Calculated properties

[DFT-LDA] trigonal Co2NiAl6 (P-3m1, trigonal): conventional cell volume = 129.6 Å³, number of formula units Z = 1
[r2SCAN+D3(BJ)] trigonal AlGeS3 (P-31m, trigonal): conventional cell volume = 200.4 Å³, number of atoms in the cell = 10
[hybrid DFT (HSE06)] orthorhombic MoBiAs (Cmc21, orthorhombic): conventional cell volume (12 atoms) = 243.8 Å³
[r2SCAN+rVV10] monoclinic RbCuTiTe2Se (P21/m, monoclinic): conventional cell volume (Z = 2) = 324.5 Å³
[DFT (PBE)] cubic Al2Ru (Fm-3m, cubic): conventional cell volume (Z = 4) = 201.9 Å³, volume per atom = 16.82 Å³
[r2SCAN+rVV10] monoclinic Li(O2)4 (P2/m, monoclinic): conventional cell volume (9 atoms) = 104.8 Å³
[DFT (PBEsol)] In2AlP2Sb (P3m1): conventional cell volume (Z = 1) = 158.3 Å³
[optB86b-vdW] monoclinic Si4HBr (P2/m, monoclinic): conventional cell volume = 263.0 Å³, number of atoms in the cell = 12
[PET-OMAD-S (machine-learned potential)] CdZn5TeS2Se3 (Cm): conventional cell volume (Z = 2) = 553.1 Å³, volume per atom = 23.04 Å³
[DFT (r2SCAN)] tetragonal AuAsO4 (I-4, tetragonal): conventional cell volume = 162.8 Å³, number of formula units Z = 2, volume per atom = 13.57 Å³
[hybrid DFT (HSE06)] trigonal KLaBaF6 (P3, trigonal): conventional cell volume = 149.9 Å³, number of formula units Z = 1
[DFT (PBE)] monoclinic Al4P2AsSb (Cm, monoclinic): conventional cell volume (16 atoms) = 378.4 Å³